Mg2Pd3 (C2/m) by r²SCAN => plasma frequency 5.11 eV, rms Fermi velocity 7.95 ×10⁵ m/s, resistivity times mean free path 15.8 ×10⁻¹⁶ Ω m², lowest plasma frequency 4.74 eV, highest plasma frequency 5.61 eV, resistivity times mean free path along best axis 13.1 ×10⁻¹⁶ Ω m²
La$_{3}$Te$_{2}$S (C2/m) by r2SCAN+rVV10 => interband ε2 (3 eV) 3.7, interband ε2 (5 eV) 7.7
Mo$_{2}$O$_{3}$ (R$\bar{3}$c), +1.5% uniaxial strain along [11-20] by PBEsol+DMFT => largest lasting moment of a d shell in the paramagnet 0.063 μB, largest instantaneous moment of a d shell 1.628 μB, mass enhancement of the quasiparticles 1.145
CaMg2Au4 (I4/mmm) by r²SCAN => interband ε2 (3 eV) 7.0, interband ε2 (5 eV) 4.6
CuPt$_{3}$Ca$_{2}$ (R$\bar{3}$m) by r²SCAN => volume 18 Å³ per atom
Zn$_{3}$Ti, (0001)-cut slab, about 8 Å thick, with Pt for the outermost Zn by rev-vdW-DF2 => density of states within about 0.2 eV of the Fermi level 0.654 states/eV per atom
Al$_{2}$AcLaO$_{6}$ (Fm$\bar{3}$m) by r²SCAN => density 7.65 g/cm³, energy above competing phases 7 meV/atom, cohesive energy 6.77 eV/atom
CrTiGeC (P$\bar{3}$m1) by r²SCAN => plasma frequency 3.32 eV, rms Fermi velocity 3.78 ×10⁵ m/s, resistivity times mean free path 18.7 ×10⁻¹⁶ Ω m², lowest plasma frequency 2.08 eV, highest plasma frequency 3.79 eV, resistivity times mean free path along best axis 14.6 ×10⁻¹⁶ Ω m²
AlZr$_{2}$Mg (P4/mmm) by r²SCAN (remark: metallic, and in good metals electrons carry most of the heat) => electronic thermal conductivity by Wiedemann Franz at 300 K 21 W/(m K), bulk over shear modulus 2.12, longitudinal sound speed 5.34 km/s, transverse sound speed 2.88 km/s, mean sound speed 3.21 km/s, Debye temperature 347 K, minimum lattice thermal conductivity 0.81 W/(m K)
TiVO4 (Pm) by r2SCAN+U => magnetic moment 0.2 μB per atom
orthorhombic SiAs$_{2}$ (Pbam), $\mathrm{Te_{As}}$, site 4h at 0.1 0.61 0.5, in the growth that favours it most by r2SCAN+rVV10 with HSE06 band edges (remark: further charges may be stable) => formation energy with Fermi level in mid gap 0.68 eV
B1 PbTe, Tm replacing Pb by HSE06 (remark: further charges may be stable; 4f levels left out) => transition level above valence band (+1/0) 1.15 eV, transition level below conduction band (+1/0) 0.00 eV